tetragonal Cl4PdRb2 (P4/mmm, #123) by PET-MAD-S 1.6+D3(BJ) (machine-learned potential) -> unit-cell volume (Z = 1) 218.9 Å³
orthorhombic FeHf3Ir2 (Cmmm, #65) by r2SCAN -> unit-cell volume (24 atoms) 406.1 Å³, volume per atom 16.92 Å³
orthorhombic Co6Ir3MoNb2 (Pmmm, #47) by PET-OMat-S (machine-learned potential) -> unit-cell volume 156.9 Å³, number of formula units Z 1
monoclinic PPdPtTe3 (C2/m, #12) by r2SCAN -> unit-cell volume (Z = 4) 566.2 Å³
monoclinic Lu3Sb2Se2Y (Cm, #8) by r2SCAN -> unit-cell volume (16 atoms) 407.6 Å³
trigonal O6Ru2Zr (P-31m, #162) by r2SCAN -> unit-cell volume 102.2 Å³, number of formula units Z 1
Nb4N3 (Fmmm) by PET-OMat-S (machine-learned potential) -> unit-cell volume 341.7 Å³, number of atoms in the cell 28
trigonal GeSi3 (P3m1, #156) by WC -> unit-cell volume 165.3 Å³, number of formula units Z 2, volume per atom 20.66 Å³
tetragonal HfSe4Ti (I41/amd, #141) by r2SCAN -> unit-cell volume 618.1 Å³, number of atoms in the cell 24, volume per atom 25.75 Å³
Cd2SeS (P-4m2) by PBEsol -> unit-cell volume 105.9 Å³, number of atoms in the cell 4
monoclinic BiPu3Rb3Se8 (C2/m, #12) by r2SCAN+rVV10 -> unit-cell volume 996.3 Å³, number of formula units Z 2
CdHg4Se5 (I-4m2) by PET-OMat-S (machine-learned potential) -> unit-cell volume 612.8 Å³, number of formula units Z 2